Computed values

RhSbSe (P2₁3), Mössbauer signal from 121Sb nuclei by r2SCAN => antimony isomer shift referenced to InSb -0.47 mm/s, electric quadrupole interaction parameter eQV_zz for antimony -16.35 mm/s, main component V_zz of the EFG tensor at Sb 37.3 ×10²¹ V/m², (V_xx − V_yy)/V_zz at the Sb site 0.00
Cu₂Ti₃Sb(PO₄)₆ (R3), Mössbauer signal from 121Sb nuclei by r2SCAN => antimony isomer shift referenced to InSb 9.42 mm/s, electric quadrupole interaction parameter eQV_zz for antimony -0.14 mm/s, main component V_zz of the EFG tensor at Sb 0.31 ×10²¹ V/m², (V_xx − V_yy)/V_zz at the Sb site 0.00
IrSbBr6 (C2), 121Sb Mössbauer spectrum by r²SCAN+rVV10 => antimony isomer shift referenced to InSb -9.75 mm/s, electric quadrupole interaction parameter eQV_zz for antimony -2.35 mm/s, main component V_zz of the EFG tensor at Sb 5.37 ×10²¹ V/m², (V_xx − V_yy)/V_zz at the Sb site 0.10
MnAu5Sb (P4/mmm), 121Sb Mössbauer spectrum by r2SCAN => antimony isomer shift referenced to InSb -2.31 mm/s, electric quadrupole interaction parameter eQV_zz for antimony -3.74 mm/s, main component V_zz of the EFG tensor at Sb 8.53 ×10²¹ V/m², (V_xx − V_yy)/V_zz at the Sb site 0.07
Sr₂RhSbO₆ (P2₁/c), Mössbauer signal from 121Sb nuclei by r2SCAN => antimony isomer shift referenced to InSb 7.80 mm/s, electric quadrupole interaction parameter eQV_zz for antimony 0.29 mm/s, main component V_zz of the EFG tensor at Sb -0.65 ×10²¹ V/m², (V_xx − V_yy)/V_zz at the Sb site 0.96
TlVSbI₆ (P312), Mössbauer signal from 121Sb nuclei by r²SCAN+rVV10 => antimony isomer shift referenced to InSb -8.42 mm/s, electric quadrupole interaction parameter eQV_zz for antimony -0.71 mm/s, main component V_zz of the EFG tensor at Sb 1.63 ×10²¹ V/m², (V_xx − V_yy)/V_zz at the Sb site 0.15
Pd₅SbAs (P4/mmm), Mössbauer signal from 121Sb nuclei by r2SCAN => antimony isomer shift referenced to InSb 0.97 mm/s, electric quadrupole interaction parameter eQV_zz for antimony -0.94 mm/s, main component V_zz of the EFG tensor at Sb 2.15 ×10²¹ V/m², (V_xx − V_yy)/V_zz at the Sb site 0.00
Sr₃Ca₂Sb₃ (P6₃/mcm), Mössbauer signal from 121Sb nuclei by r²SCAN+rVV10 => antimony isomer shift referenced to InSb 1.32 mm/s, electric quadrupole interaction parameter eQV_zz for antimony 3.76 mm/s, main component V_zz of the EFG tensor at Sb -8.57 ×10²¹ V/m², (V_xx − V_yy)/V_zz at the Sb site 0.16